Computed values

r2SCAN predicts that Al2RuO6 (P321) has a formation enthalpy of -2.2 eV atom⁻¹.
TASK gives cubic Sr3NF3 (No. 221) a hole conductivity effective mass (directional harmonic mean) of 0.627 m_0.
r2SCAN with HSE06 band edges predicts that a film of Ti3Pt on CdTe (001) (remark: this method failed its lab check) has an n-type SBH of 0.34 eV and a p-type SBH of 0.91 eV.
r2SCANh predicts that orthorhombic NbCa2O4 (No. 61) has a cell volume per atom of 13 Å³/atom.
r2SCAN+rVV10 predicts that AuCd-type PtMo (+3% biaxial strain in the (001) plane, other dimensions held) has a computed energy band gap of 0.0 eV.
r2SCAN predicts that monoclinic Gd3ONS2 (No. 12) has a Gd 5d electron count per atom (filled states) of 1.6, a mean energy of the filled gadolinium 5d states measured from the valence band edge of -2.83 eV, a Gd 4f electron count per atom (filled states) of 7.1, a mean energy of the filled gadolinium 4f states measured from the valence band edge of -3.31 eV, an O 2p electron count per atom (filled states) of 4.8 and a mean energy of the filled oxygen 2p states measured from the valence band edge of -2.79 eV.
r2SCAN+rVV10 predicts that α-GaO(OH) (Pnma) has a theoretical density of 5.26 g cm⁻³, an E_hull (compound itself excluded from the hull) of -19 meV atom⁻¹ and an atomisation energy per atom of 4.55 eV atom⁻¹. Experiment gives it a density of 5.2 g/cm³ (orthorhombic).
r2SCAN gives orthorhombic Pd2SrBa (No. 38) an intraband plasma frequency of 1.47 eV, a root-mean-square Fermi velocity of 4.30 ×10⁵ m/s, a figure of merit ρ0λ of 108 ×10⁻¹⁶ Ω m², a minimum plasma frequency of 1.04 eV, a plasma frequency along the direction where it is highest of 1.96 eV and a product of resistivity and electron mean free path along the most favourable axis of 61.7 ×10⁻¹⁶ Ω m².
HSE06 predicts that Ti2TaMoCu2 (P4mm) has a cell volume per atom of 15 Å³/atom.
r2SCAN gives 119Sn Mössbauer spectroscopy of orthorhombic SnScCuSe2S (No. 63) a Sn Mössbauer shift δ (w.r.t. CaSnO3 or SnO2) of 3.97 mm/s, a quadrupolar splitting for Sn of 0.26 mm/s, an EFG tensor eigenvalue Vzz for Sn of -2.98 ×10²¹ V/m² and a Sn quadrupolar asymmetry parameter ηQ of 0.52.
DD-RSH-CAM predicts that trigonal PtSn2Se6 (No. 162) (+0.75% biaxial strain in the (0001) plane) has a computed Eg^dir of 1.702 eV.
r2SCAN predicts that a (121) slab of inverse spinel copper(II) gallate (No. 74) has a γ_surf of 1.4 J m-2.
r2SCAN+U predicts that monoclinic Ga2NiTeO6 (No. 15) has an EFG tensor eigenvalue Vzz for Ni of 3.88 ×10²¹ V/m², a Ni quadrupolar asymmetry parameter ηQ of 0.03, a Ni quadrupolar coupling magnitude of 15.2 MHz, a highest NQR transition frequency for Ni of 7.59 MHz, an EFG tensor eigenvalue Vzz for Ga of 4.48 ×10²¹ V/m² and a Ga quadrupolar asymmetry parameter ηQ of 0.72.
r2SCAN predicts that orthorhombic MnSc3B7 (No. 63) has an EFG tensor eigenvalue Vzz for Mn of 4.76 ×10²¹ V/m², a Mn quadrupolar asymmetry parameter ηQ of 0.07, a Mn quadrupolar coupling magnitude of 38.0 MHz and a highest NQR transition frequency for Mn of 11.4 MHz.
r2SCAN predicts that RhPTe (Pbca) (at 600 K) has a κL along a of 9.9 W/m-K, a lattice thermal conductivity along the b axis of 11 W/m-K and a κL,c of 7.8 W/m-K.
r2SCAN+rVV10 gives AgAlGeSe4 (I-4) a bulk modulus divided by modulus of rigidity of 2.27, a longitudinal wave velocity of 3.48 km/s, a shear wave velocity of 1.84 km/s, a vm of 2.05 km/s, a TD of 208 K and a minimum lattice thermal conductivity κ_min of 0.46 W/m-K.
PBEsol predicts that monoclinic Ag5Mg (No. 12) has a cell volume per atom of 17 Å³/atom.
r2SCAN predicts that monoclinic Y15LaO24 (No. 5) has an elastic stiffness C46 of -0.6 GPa.
HSE06 gives rhombohedral PbCaAg2Cl6 (No. 146) (remark: doubtful: it includes the strain energy of another functional's geometry) a formation enthalpy of -1.4 eV atom⁻¹.
r2SCAN predicts that Pd3Zn2Al (P-3m1) has an average Bader volume per Pd atom of 18.3 Å3, an average Bader volume per Zn atom of 11.2 Å3 and an average Bader volume per Al atom of 6.7 Å3.
r2SCAN+rVV10 predicts that rhombohedral PbBa4Cl10 (No. 166) has an electron DOS mass mde of 6.9 m_0, an effective DOS Nc (T = 300 K) of 4.6e+20 cm⁻³, an energy distance from the lowest conduction band to the next of 0.08 eV, an effective hole mass of 5.4 m_0, an effective hole mass for density of states calculations of 8.9 m_0 and a valence-band effective DOS at 300 K of 6.6e+20 cm⁻³.
r2SCAN gives LaCu3Zn2 (Cmmm) (remark: metallic, and in good metals electrons carry most of the heat) a bulk modulus divided by modulus of rigidity of 2.50, a longitudinal wave velocity of 4.38 km/s, a shear wave velocity of 2.24 km/s, a vm of 2.51 km/s, a TD of 293 K and a minimum lattice thermal conductivity κ_min of 0.76 W/m-K.
r2SCAN+rVV10 gives monoclinic BaNaPS4 (No. 11) an energy above the hull (EAH) of 30 meV atom⁻¹, an atomisation energy per atom of 4.06 eV atom⁻¹ and a theoretical density of 2.88 g cm⁻³.
r2SCAN predicts that tetragonal Ga4YCa (No. 119) has a L* value of 72, an a* coordinate in CIELAB color space of 2, a b* value of 2 and a CIELAB chroma C* of 3.
r2SCAN predicts that (010)-oriented TiSi contact on (110)-oriented silicon, with carbon substituted for silicon at the interface (1.59×10¹⁴ per cm²) (remark: another sort of site lies lower; an idealized interface; this method failed its lab check) has an electron Schottky barrier height of 0.33 eV and a Schottky barrier height for holes of 0.45 eV.
r2SCAN+rVV10 gives monoclinic CoCa2 (No. 12) a total magnetic moment per atom of 0.0 μB/atom.
HSE06 predicts that RbV2SbO8 (C2/m) has a computed energy band gap of 4.4 eV.
r2SCAN+rVV10 gives triclinic TaAuSbS5 (No. 2) a formation enthalpy of -0.5 eV atom⁻¹.
HSE06 predicts that monoclinic C4H8BF4LiO (No. 14) has a computed smallest valence-to-conduction band separation at the same k-point of 7.56 eV and a computed band gap with SOC of 7.56 eV.
HSE12 gives rhombohedral HgCo2RhSc4 (No. 166) (+2.4% biaxial strain in the (0001) plane) a computed energy band gap of 0.0 eV.
PET-OMat-S (machine-learned potential) gives W5V2 (I4/mmm) a cell volume per atom of 15 Å³/atom.
r2SCAN gives tetragonal Sn4AgPd3La2 (No. 115) a real permittivity ε′ at 633 nm of -3.8 and an absorptive part ε2 of the complex permittivity for 633 nm light of 15.